{"formula": "CdGa₆GeAs₈", "sg": "Imm2", "xc": "r2SCAN+rVV10", "density [g cm⁻³]": 5.37, "formation energy with respect to competing phases [meV atom⁻¹]": 39, "E_coh per atom [eV per atom]": 3.32, "density of states at the Fermi energy [per eV per atom]": 0.02}
{"formula": "LaTaO₄ (lanthanum tantalate)", "sg": "I4₁/a", "xc": "hybrid DFT (HSE06)", "density [g cm⁻³]": 7.533, "mean nearest-neighbor separation [Å]": 1.974, "unit cell dimension a [Å]": 5.402, "c lattice constant [Å]": 11.60, "average distance from the Ta site to its 4 nearest neighbors [Å]": 1.868}
{"formula": "K₂U₃O₈(IO₃)₄", "sg": "P1̄", "xc": "DFT (r2SCAN)", "density [g cm⁻³]": 5.54, "formation energy with respect to competing phases [meV atom⁻¹]": -18, "E_coh per atom [eV per atom]": 4.54}
{"formula": "glassy Zr₇₅Mo₂₅", "xc": "DFT (r2SCAN)", "remark": "a learned potential made the glass", "density [g cm⁻³]": 7.199, "average CN": 12.633, "avg. bond length [Å]": 3.134, "per-atom formation energy [eV per atom]": 0.139}
{"formula": "Hf₂Te₅", "sg": "P2₁/m", "xc": "r2SCAN+rVV10", "density [g cm⁻³]": 7.72, "formation energy with respect to competing phases [meV atom⁻¹]": 18, "E_coh per atom [eV per atom]": 4.53, "density of states at the Fermi energy [per eV per atom]": 0.02}
{"formula": "AgMgInSe₃", "sg": "Cm", "xc": "DFT (r2SCAN)", "density [g cm⁻³]": 4.87, "formation energy with respect to competing phases [meV atom⁻¹]": 19, "E_coh per atom [eV per atom]": 3.26}
{"formula": "Ni₂CuIn", "sg": "Fm3̄m", "xc": "DFT (r2SCAN)", "density [g cm⁻³]": 9.502, "mean nearest-neighbor separation [Å]": 2.560, "unit cell dimension a [Å]": 5.913, "shortest interatomic distance involving Ni [Å]": 2.560}
{"formula": "Co₄AgRuAl₄", "sg": "P2/m", "xc": "DFT (PBEsol)", "density [g cm⁻³]": 7.125, "mean nearest-neighbor separation [Å]": 2.485, "unit cell dimension a [Å]": 4.689, "unit-cell parameter b [Å]": 2.751, "c lattice constant [Å]": 10.09, "angle β between the conventional lattice vectors a and c [°]": 98.27}
{"formula": "MgTi₂O₄", "sg": "I4₁/a", "xc": "r2SCAN+U", "density [g cm⁻³]": 3.89, "formation energy with respect to competing phases [meV atom⁻¹]": -13, "experimental value": "MgTi2O4 (spinel, Fd-3m): density 4.05 g/cm³ (pycnometry)"}
{"formula": "Cu8Ge", "sg": "I4/mmm", "xc": "DFT (PBEsol)", "density [g cm⁻³]": 9.16, "formation energy with respect to competing phases [meV atom⁻¹]": 2, "density of states at the Fermi energy [per eV per atom]": 0.30}
{"formula": "Li₃Rh₄AgCd₄Sn₄", "sg": "P4̄2m", "xc": "r2SCAN+rVV10", "density [g cm⁻³]": 9.03, "formation energy with respect to competing phases [meV atom⁻¹]": 66, "E_coh per atom [eV per atom]": 3.48, "density of states at the Fermi energy [per eV per atom]": 0.40}
{"formula": "W2Mo3", "sg": "R-3m", "xc": "DFT (r2SCAN)", "density [g cm⁻³]": 13.83, "mean nearest-neighbor separation [Å]": 2.731, "unit cell dimension a [Å]": 4.468, "c lattice constant [Å]": 13.66, "average distance from the W site to its 14 nearest neighbors [Å]": 2.916}
{"formula": "BaAlSn₃", "sg": "Pnma", "xc": "DFT (r2SCAN)", "density [g cm⁻³]": 5.67, "formation energy with respect to competing phases [meV atom⁻¹]": 74, "E_coh per atom [eV per atom]": 3.43, "density of states at the Fermi energy [per eV per atom]": 0.37}
{"formula": "Ni4FeS4", "sg": "P4mm", "xc": "DFT (r2SCAN)", "density [g cm⁻³]": 5.06, "formation energy with respect to competing phases [meV atom⁻¹]": 148, "E_coh per atom [eV per atom]": 4.22, "density of states at the Fermi energy [per eV per atom]": 0.53}
{"formula": "Be₅CO₅", "sg": "Imm2", "xc": "DFT (r2SCAN)", "density [g cm⁻³]": 3.04, "formation energy with respect to competing phases [meV atom⁻¹]": 240, "E_coh per atom [eV per atom]": 6.18}
{"formula": "BaZrO2", "sg": "I4/mmm", "xc": "DFT (r2SCAN)", "density [g cm⁻³]": 5.51, "formation energy with respect to competing phases [meV atom⁻¹]": 151, "E_coh per atom [eV per atom]": 6.20, "density of states at the Fermi energy [per eV per atom]": 0.27}